First-principles data

| Crystal | Space group | Case | experiment | Method | Result |
|---|---|---|---|---|---|
| Al₃B₄N₇ | R3m | at 10 gigapascals | - | sX-LDA | calculated smallest direct gap 5.171 eV |
| HfCa₃Sr₃O₈ | C2/m | -1% strain applied along the [001] axis | - | HSE | calculated smallest direct gap 5.530 eV; energy relative to the unstrained cell 0.861 meV/atom; uniaxial stress, positive in tension -1.582 GPa |
| Sn₃GeSe₄ | Cm | - | - | HSE | calculated smallest direct gap 1.475 eV |
| AgNCO | P2₁/m | -3% strain applied along the [100] axis | - | HSE06+D3 | calculated smallest direct gap 4.687 eV |
| wurtzite-stannite Cu₂MgSiSe₄ | - | - | - | HSE | calculated smallest direct gap 2.115 eV |
| Ca₂BaS₃ | P-3m1 | - | - | PBE0 | calculated smallest direct gap 4.339 eV |
| SnSr₆O₈ | Fm-3m | - | - | B1WC | calculated smallest direct gap 4.017 eV |
| Sr₂SiGeO₆ | P2₁ | in the Ba₂SiGeO₆ lattice | - | MS0 | calculated smallest direct gap 4.223 eV |
| TiMgN₂ | R-3m | - | - | OFR2 | calculated smallest direct gap 1.554 eV |
| AlRaO₆I | P312 | - | - | HSE | calculated smallest direct gap 4.719 eV |
| PtCs₂F₄Cl₂ | I4/mmm | - | - | GGA-PBEsol | calculated smallest direct gap 2.019 eV |
| Sn4Se3SC4N4F4 | Pm | -0.75% biaxial strain in the (001) plane | - | GW (G0W0 from PBEsol) | calculated smallest direct gap 4.181 eV |
| SnTi₂Sr₃O₉ | P-3m1 | -2.4% strain applied along the [11-20] axis | - | GGA-PBEsol | calculated smallest direct gap 2.728 eV |
| Sb₂Ga₂SSe₅ | Cm | - | - | LDA | calculated smallest direct gap 0.549 eV |
| Cs5K3S2Se2 | Cm | +2.4% uniaxial strain along [100], other dimensions held | - | MS0 | calculated smallest direct gap 2.524 eV |
| Ag₂KCs₃P₂ | Pm | - | - | LDA | calculated smallest direct gap 0.856 eV |
| ferroelectric lithium niobate | - | +1% (0001) biaxial strain | unstrained LiNbO3 (R3c): smallest direct gap 4.0 eV (single crystal, 298 K, direct transition) | HSE | calculated smallest direct gap 5.068 eV |
| GeSnS₃Se | Pm | - | - | HSE06+D3(BJ) | calculated smallest direct gap 1.291 eV; hole mass (harmonic mean over directions) 0.508 m_e |
| Cs2RuO2Cl4 | I4/mmm | - | - | HSE | calculated smallest direct gap 3.273 eV; hole mass (harmonic mean over directions) 4.398 m_e |
| HfZrPb₂O₆ | R3m | - | - | r²SCAN | calculated smallest direct gap 3.553 eV |
| RbMgP | P4/nmm | - | - | LDA | calculated smallest direct gap 1.355 eV |
| titanium dichloride | R3m | - | - | r²SCAN+D3(BJ) | calculated smallest direct gap 1.113 eV |
| FrAu2CuSe2 | C2/m | - | - | optB88-vdW | calculated smallest direct gap 1.542 eV |
| ZrAg₂Cl₆ | R-3 | -2% (0001) biaxial strain | - | HSE06+D3(BJ) | calculated smallest direct gap 4.164 eV; energy relative to the unstrained cell 2.685 meV/atom; mean in-plane stress, positive in tension -0.894 GPa |